DFT results

Task: estimate the r²SCAN result for K<sub>2</sub>CsSbF<sub>6</sub> in R3.
Answer: average electron effective mass 1.20 m₀

Q: What does phonons at Γ and the response to a field (r2SCAN) give for BeZnO<sub>2</sub> in I-42d?
A: The ε<sub>static</sub> as supplied to AMSET is 8.4 and the effective polar-mode energy E<sub>po</sub> is 84 meV.

Q: What does r²SCAN give for LaFeGeSi in P21/m?
A: The maximum local spin magnetic moment μ<sub>spin</sub> within a sphere is 2.02 Bohr magnetons.

Q: What does r2SCAN+rVV10 give for NpPb<sub>2</sub>TlCl<sub>8</sub> in Pmmm?
A: The magnetic polarization J is 0.14 T.

Q: What does r²SCAN give for Sn<sub>2</sub>RhY<sub>2</sub> in C2/m?
A: The L* value is 73, the CIELAB a* is 2, the color parameter b* is 2 and the CIELAB chroma C* is 3.

Task: estimate the r2SCAN+rVV10 result for a C2/c Ta<sub>2</sub>O<sub>5</sub>(100)/C2/c SnNb<sub>2</sub>O<sub>6</sub>(100) stack.
Answer: ideal work of separation (W<sub>sep</sub>) 0.499 J/m2, shortest interfacial contact distance 2.55 Å and interfacial dipole energy 0.436 eV

Task: estimate the r²SCAN result for Al<sub>2</sub>Nb<sub>4</sub>C in Fd-3m.
Answer: density 6.76 g cm⁻³, decomposition energy ΔE<sub>d</sub> (compound minus competing phases) 67 meV per atom, cohesive energy per atom 6.22 eV per atom and N(E<sub>F</sub>) 0.29 per eV per atom

Task: estimate the r²SCAN result for CuIr<sub>2</sub>La<sub>2</sub>Si<sub>3</sub> in Amm2.
Answer: unscreened Drude ħω_p 3.14 eV, smallest principal value of unscreened ħω_p 2.35 eV, ħω of the lowest plasmon 15.12 eV, solar-weighted absorptance of an optically thick sample 51 %, visible light transmittance of a 10 nm film 27 % and energy width ΔE of the hyperbolic window 0.00 eV

Task: estimate the DD-r2SCANH result for GeF4 in I-43m.
Answer: theoretical bandgap energy 12.88 eV

Task: estimate the r2SCAN+rVV10 with HSE06 band edges result for the I-42d AgGaSe<sub>2</sub>(101)/P4<sub>2</sub>/ncm AuI(001) heterojunction.
Answer: valence-band offset (AgGaSe<sub>2</sub> minus AuI) -0.257 eV and conduction-band offset (AgGaSe<sub>2</sub> minus AuI) -0.970 eV

Task: estimate the r²SCAN result for BaSbO<sub>2</sub>Cl in Cmcm (at a temperature of 300 K).
Answer: cubic anharmonic force as a percentage of the harmonic force at classical thermal displacements 16, percent of heat-carrying phonon scattering due to four-phonon processes 7 and percentage of lattice thermal conductivity from wave-like tunnelling 4

Q: What does r2SCAN+U give for Mn<sub>2</sub>AsPO<sub>7</sub> in Cm?
A: The shear modulus is 44.5 GPa, the elastic modulus is 118 GPa, the Poisson's ratio is 0.32, the density is 4.10 g cm⁻³, the modulus of hydrostatic compression is 106 GPa and the universal anisotropy index A^U is 0.59.

Task: estimate the r²SCAN result for Sc2O3 in C2/m (+3.6% shear strain between [001] and [010]).
Answer: average nearest-neighbour interatomic distance 2.034 Å, shortest Sc–X distance (X in the first shell) 1.999 Å and d<sub>max</sub> from Sc to its first coordination shell 2.382 Å

Task: estimate the r²SCAN result for Ga<sub>3</sub>Mn<sub>4</sub>Y<sub>2</sub>C<sub>3</sub> in C2.
Answer: magnetic polarization J 0.14 T and spin polarization P at the Fermi energy 8 %

Task: estimate the r²SCAN result for C<sub>16</sub>H<sub>13</sub>BrO<sub>2</sub>S in P-1.
Answer: r2SCAN gap without SOC 2.77 eV

Task: estimate the r²SCAN result for NbGdBa<sub>2</sub>O<sub>6</sub> double perovskite in I4/m.
Answer: theoretical minimum vertical gap between the valence and conduction bands 3.45 eV